First-principles data

r²SCAN+SOC predicts that TaNbWMo (space group F-43m) has a unit-cell volume of 267.7 Å³ and a number of formula units Z of 4. r²SCAN+rVV10 predicts that RbPdUS3 (space group Cmcm) has a unit-cell volume (24 atoms) of 579.4 Å³ and a volume per atom of 24.14 Å³. r2SCAN meta-GGA gives Ca1 O11 Ti5 (space group P2₁/c) a unit-cell volume (Z = 4) of 788.8 Å³. PET-OMat-S (machine-learned potential) predicts that Cr2 F8 K1 Na1 (space group Immm) has a unit-cell volume (24 atoms) of 366.6 Å³. r2SCAN meta-GGA predicts that Cu6 Pt1 Rh1 (space group P4/mmm) has a unit-cell volume (Z = 1) of 98.54 Å³ and a volume per atom of 12.32 Å³. DFT (PBE) gives tetragonal lead titanate (space group P4mm) a unit-cell volume of 70.27 Å³ and a number of formula units Z of 1. r²SCAN+D3(BJ) gives Re1 S1 Te1 (space group P6₃mc) a unit-cell volume (Z = 2) of 123.8 Å³ and a volume per atom of 20.64 Å³. EAM (force field) gives Co1 Ni2 Ta1 (space group I4/mmm) a unit-cell volume (8 atoms) of 96.18 Å³. HSE06 hybrid DFT gives Pb4GeSe3Te2 (space group R-3m) a unit-cell volume (hexagonal axes, Z = 3) of 893.6 Å³ and a volume per atom of 29.79 Å³. r2SCAN meta-GGA predicts that Nb3 O8 V1 (space group Pmmm) has a unit-cell volume of 138.3 Å³, a number of atoms in the cell of 12 and a volume per atom of 11.52 Å³. DFT (PBEsol) gives Ba2ZrPbO6 (space group P4/mmm) a unit-cell volume (10 atoms) of 151.9 Å³. DFT-LDA predicts that L12 TaIr₃ has a unit-cell volume of 57.37 Å³ and a number of atoms in the cell of 4. DFT (PBEsol) predicts that In2 N6 Sc3 Y1 (space group C2/m) has a unit-cell volume (24 atoms) of 293.8 Å³ and a volume per atom of 12.24 Å³. r2SCAN meta-GGA predicts that Cr1 O6 V2 Zr1 (space group Ibca) has a unit-cell volume (80 atoms) of 883.2 Å³. r2SCAN meta-GGA gives ilmenite-type sodium bismuthate a unit-cell volume (hexagonal axes) of 429.8 Å³, a number of formula units Z of 6 and a volume per atom of 14.33 Å³. PET-OMat-S+D3(BJ) (machine-learned potential) gives Bi2 S1 Sb2 Te5 (space group P2/m) a unit-cell volume of 311.3 Å³ and a number of formula units Z of 1.